Computed values

P31c Si3N4(10-10) on Fm-3m Na2S(110) was studied in r²SCAN+rVV10, where its work of separation per unit area equals 1.58 J/m², its shortest interatomic distance across the interface equals 2.04 angstrom and its interface dipole potential equals 0.67 eV.
Within r²SCAN+rVV10, a film of bcc lithium(110) on orthorhombic yttrium monosilicide (001), fit 2 is found to have a work of separation per unit area of 1.45 J/m², a shortest interatomic distance across the interface of 2.55 angstrom and a contact potential of 0.0802 eV.
Within r²SCAN+rVV10, Im-3m Nb(110) on P31c Si3N4(10-10), fit 2 (remark: this method failed a lab check: work of separation) is found to have a work of separation per unit area of 3.96 J/m².
a film of hexagonal silicon nitride (11-20) on tetragonal cadmium germanium arsenide (101) was studied in r²SCAN+rVV10, where its work of separation per unit area equals 2.16 J/m², its shortest interatomic distance across the interface equals 1.87 angstrom and its interface dipole potential equals 0.93 eV.
Within r²SCAN+rVV10, a film of cubic scandium monosulfide (100) on orthorhombic barium germanate (001) (remark: this method failed a lab check: work of separation) is found to have a work of separation per unit area of 0.670 J/m².
Within r²SCAN+rVV10, the rhenium(0001)/lithium niobate (11−20) interface (remark: this method failed a lab check: a work of adhesion's change between two substrates) is found to have an interface separation energy of 1.65 J/m², a work of adhesion (capped at twice the metal surface energy) of 1.65 J/m² and a wetting angle θ of 119 degrees.
Within r²SCAN+rVV10, a film of tetragonal pentaniobium trisilicide (100) on cubic calcium oxide (100) (remark: this method failed a lab check: work of separation) is found to have a work of separation per unit area of 1.32 J/m².
Fm-3m ThN(111) on Fm-3m PbSe(100) was studied in r²SCAN+rVV10 (remark: this method failed a lab check: work of separation), where its work of separation per unit area equals 2.13 J/m².
Within r²SCAN+rVV10, a film of pyrochlore bismuth iridate (111) on bcc potassium(111) is found to have a work of separation per unit area of 1.97 J/m², a shortest interatomic distance across the interface of 2.50 angstrom and a contact potential of 3.48 eV.
a film of rhombohedral antimony telluride (0001) on cubic aluminum phosphide (110) was studied in r²SCAN+rVV10, where its work of separation per unit area equals 0.335 J/m², its shortest interatomic distance across the interface equals 2.93 angstrom and its interface dipole potential equals -0.608 eV.
P4/nmm CaHCl(001) on I41/amd TiO2(112) was studied in r²SCAN+rVV10, where its work of separation per unit area equals 0.745 J/m², its shortest interatomic distance across the interface equals 2.44 angstrom and its interface dipole potential equals -0.264 eV.
Within r²SCAN+rVV10, a film of cubic cesium auride (100) on tetragonal Sr3Ti2O7(001) is found to have a work of separation per unit area of 0.33 J/m², a shortest interatomic distance across the interface of 3.13 angstrom and an interface dipole potential of 0.83 eV.